Simulation summary

tetragonal Au2TiHf [P4mm]
functional: r2SCAN
unit cell volume: 72.40 Å³
number of formula units Z: 1